Calculations on Al2 In3 N4 Sb1 (R3m) with DFT (LDA) yield a unit cell volume (hexagonal axes, 30 atoms) of 486.9 Å³.

Calculations on S3 Se1 V2 (C2/m) with r2SCAN+rVV10 yield a conventional cell volume of 453.6 Å³ and a number of atoms in the cell of 24.

With MACE-MPA-0 (machine-learned potential), we obtain for antiferroelectric potassium cyanide (remark: doubtful: it relaxed to a cell whose proportions differ from the given one's by over 8%) a volume of the unit cell of 138.3 Å³ and a number of formula units Z of 2.

Calculations on Bi1 F2 Sr2 (I4/mmm) with SevenNet-0 (machine-learned potential) yield a unit cell volume of 243.9 Å³ and a number of atoms in the cell of 10.

Calculations on Nb2 Re1 S2 Se4 (P3m1) with r2SCAN+rVV10 yield a cell volume V of 186.1 Å³ and a number of atoms in the cell of 9.

With SevenNet-0 (machine-learned potential), we obtain for Hf1 In2 Si2 Zr1 (P-3m1) a conventional cell volume of 116.9 Å³ and a number of atoms in the cell of 6.

With rVV10, we obtain for Pt1 Te1 (R-3m) a unit cell volume (hexagonal axes, Z = 6) of 293.0 Å³.

Calculations on S1 Se1 Si1 Sn2 Te2 (Cm) with DFT-PBEsol yield a conventional cell volume of 450.3 Å³, a number of atoms in the cell of 14 and a volume per atom of 32.17 Å³.

With HSE12s, we obtain for germanium disulphide (Fdd2) a conventional cell volume (Z = 24) of 2058 Å³.

Calculations on Bi1 Cd2 Te4 (R-3m) with r2SCAN+rVV10 yield a unit cell volume (hexagonal axes) of 748.2 Å³ and a number of formula units Z of 3.

With DFT-r2SCAN, we obtain for C4 Cr1 Sc3 (Immm) a unit cell volume (Z = 2) of 183.4 Å³.

With DFT-r2SCAN, we obtain for Al1 Cr1 Ir2 (P4/mmm) a volume of the conventional unit cell (Z = 1) of 54.24 Å³.